formula; symmetry; system; theory; remark; result
Ca2Ni3RuGe4; P-4m2; -; r²SCAN; -; "single-crystal elastic constant C11 184 GPa; single-crystal elastic constant C12 69.2 GPa; single-crystal elastic constant C13 89.5 GPa; single-crystal elastic constant C33 168 GPa; single-crystal elastic constant C44 61.0 GPa; single-crystal elastic constant C66 60.6 GPa"
VMnFeSi; F-43m; -; r²SCAN; -; "onset of interband transitions 0.86 eV; absorptance averaged over the solar spectrum in the opaque limit 40 %; VLT (10 nm film) 7 %; average imaginary part of the interband relative permittivity (800–2500 nm) 5.9"
LiGe₂MoO₆; C2/c; -; HSE; -; calculated minimum direct band gap 2.83 eV
Ba₃Rh₄In₂; C2/m; -; r²SCAN; -; "Ba 5d projected DOS at the Fermi level (states/eV per Ba atom) 0.26; Rh 4d projected DOS at the Fermi level (states/eV per Rh atom) 0.65; In 5s projected DOS at the Fermi level (states/eV per In atom) 0.032; In 5p projected DOS at the Fermi level (states/eV per In atom) 0.44"
SrGeV₂O₈(100) surface; C2/m; 8.4 Å thick layer; GGA-PBEsol; -; surface energy 1.74 J/m^2
LiCd₄Ge₅O₁₄(OH); P1̄; -; r²SCAN + spin-orbit coupling; -; r2SCAN gap with SOC 2.57 eV
AuNb₄P₂S₂₀; C2/c; -; r²SCAN+rVV10; -; "number of electrons in occupied 5d states per Au atom 9.6; gold 5d band centre (filled states only, Fermi level at zero) -3.03 eV; number of electrons in occupied 4d states per Nb atom 4.0; number of electrons in occupied 3p states per P atom 2.8; number of electrons in occupied 3p states per S atom 4.3; sulfur 3p band centre (filled states only, Fermi level at zero) -3.79 eV"
Hg₂SnSiAs₄; I4̄; calculated at 600 K; r²SCAN+rVV10; -; "a-axis κph within one 100 nm crystallite 0.39 W/(m·K); grain-interior phonon thermal conductivity parallel to b at 100 nm grain size 0.39 W/(m·K); c-axis κph within one 100 nm crystallite 0.35 W/(m·K)"
Sm₃NiAlS₇; P6₃; -; r²SCAN; -; "average frequency weighted by the Sm partial VDOS 105 cm⁻¹; average frequency weighted by the Ni partial VDOS 148 cm⁻¹; average frequency weighted by the Al partial VDOS 343 cm⁻¹; average frequency weighted by the S partial VDOS 241 cm⁻¹"
Li₅Fe₅Ti₂O₁₂; C2; -; r²SCAN+U; -; "mean Bader atomic volume of lithium 3.0 Å3; mean Bader atomic volume of iron 8.8 Å3; mean Bader atomic volume of titanium 6.7 Å3; mean Bader atomic volume of oxygen 12.8 Å3"
VIr3; Pm-3m; -; r²SCAN; -; "wavelength of the reflectance dip 610 nm; reflectivity at the dip 65 %"
Mn₃NiSi₄; R3; double counting: fixed, bands: pbesol, kelvin: 600; PBEsol+DMFT at 600 K with a fixed double counting, paramagnetic; -; "DMFT bandgap Eg in the PM phase 0.0 eV; DMFT mass enhancement 1/Z 1.80; electronic specific heat coefficient γ per formula unit from dynamical mean-field theory 30.9 mJ/(mol K²); largest long-lived local moment of the paramagnet along a single axis from dynamical mean-field theory 0.67 μ_B; largest unscreened (instantaneous) local moment along one axis within DMFT 1.98 μ_B"
MgIr3Al2; P4/mmm; -; r²SCAN; -; "unscreened free-carrier plasma energy ħω_p 6.27 eV; absorptance averaged over the solar spectrum in the opaque limit 42 %; VLT (10 nm film) 32 %; average imaginary part of the interband relative permittivity (800–2500 nm) 13"
Nb₂Ga₃; P4/m; -; r²SCAN; -; "small-sphere absorption in water over the 400–700 nm range 13 μm²/μm³; small-sphere absorption in water over the 700–1350 nm range 4.9 μm²/μm³"
Cd₃Se₂S; Cc; native selenium interstitial; r²SCAN+rVV10 with HSE06 band edges; -; "number of unpaired electrons in the +2 charge state 0.00; number of unpaired electrons in the +1 charge state 1; number of unpaired electrons in the 0 charge state 0.00"
BaPt₅Ga₃; Cmcm; -; r²SCAN; -; "Im ε_inter at ħω = 0.5 eV 70; Im ε_inter at ħω = 0.75 eV 57; Im ε_inter at ħω = 1 eV 45; Im ε_inter at ħω = 1.25 eV 27; Im ε_inter at ħω = 1.5 eV 21; Im ε_inter at ħω = 2 eV 18"
Sb₂AsS₂; C2/m; chlorine substitutional on sulfur, 4i site at (0.2, 0, 0.74), under the growth conditions most favorable for the defect; r²SCAN+rVV10 with HSE06 band edges; further charges may be stable; "formation energy at the VBM for charge state +1 0.07 eV; formation energy at the VBM for charge state 0 0.71 eV"
olivine-type Mg₂GeS₄; -; native sulfur interstitial; r²SCAN with HSE06 band edges; -; full width at half maximum of the emission band at room temperature for electron capture at charge +1 0.44 eV
Mg₇Ni₂Cu₂; C2/m; -; r²SCAN; -; ρλ along the worst axis 20.9 ×10⁻¹⁶ Ω m²
CuAs₂Se; P3m1; -; r²SCAN+rVV10; -; density of states at the Fermi level 0.38 per eV per atom
cobalt(IV) oxide (CoO₂); Pnma; -; r²SCAN+U shifted to the HSE06 gap; -; "calculated offset of the absorption onset above the band gap 0.16 eV; direct absorption edge (α = 10 μm⁻¹) 1.96 eV; direct optical absorption coefficient α at λ = 589 nm 23 per μm; ideal solar conversion efficiency of a 0.5 micron thick PV cell without phonon-assisted absorption 23.7 %"
NiMn₂O₆; P3̄1m; -; r²SCAN; -; "magnetization 0.28 T; DOS spin polarization at EF 100 %"
TlErSe2; R-3m; -; r²SCAN+rVV10 shifted to the HSE06 gap; 4f levels left out; "calculated offset of the absorption onset above the band gap 1.25 eV; direct absorption edge (α = 10 μm⁻¹) 3.34 eV; direct optical absorption coefficient α at λ = 589 nm 0.00 per μm; ideal solar conversion efficiency of a 0.5 micron thick PV cell without phonon-assisted absorption 3.6 %"
RbNdS₂; R3̄m; calculated at 300 K; r²SCAN+rVV10; -; "a-axis κph within one 100 nm crystallite 3.3 W/(m·K); grain-interior phonon thermal conductivity parallel to b at 100 nm grain size 3.3 W/(m·K); c-axis κph within one 100 nm crystallite 1.7 W/(m·K)"
TaNi; P4/nmm; -; HISS; -; "DOS within ~0.2 eV of EF 0.375 states/eV per atom; average band velocity magnitude at EF 5.517 10⁵ m/s; Hill-averaged shear modulus GH 107.5 GPa; Young's modulus E in the Hill approximation 281.1 GPa; C11 347.0 GPa; C12 199.6 GPa"
Heusler LiNi₂Sn; -; -; r²SCAN; -; "Tc (μ* = 0.10) 0.14 K; Tc (μ* = 0.16) 0.00 K"
LaAlH6; R-3m; (01-12) surface, ending in H over 2 H; r²SCAN; -; "occupied surface-state energy relative to the VBM 0.65 eV; mean of the two principal surface stresses (tension positive) 0.8 N/m"
SrZn₅; P6/mmm; -; r²SCAN; -; lowest optical-branch frequency at the BZ center (negative for an imaginary mode) 91.93 cm⁻¹
Zr₃SeS₅; R3; -1% biaxial strain parallel to (0001); rVV10; -; lowest optical-branch frequency at the BZ center (negative for an imaginary mode) 60.37 cm⁻¹
C16H8S4Se4; P-1; -; HSE; -; "calculated minimum direct band gap 3.49 eV; calculated band gap including spin-orbit coupling 3.42 eV"
Bi2Te2S; R3m; -; r²SCAN and r²SCAN+rVV10; signs depend on the cell's orientation; "r33^ion -7.42 pm/V; r22^ion 4.74 pm/V; r51^ion -0.42 pm/V; r13^ion 0.38 pm/V"
CaLa₂ScTe₄; P2/m; -; r²SCAN+rVV10; -; ρλ along the worst axis 22.4 ×10⁻¹⁶ Ω m²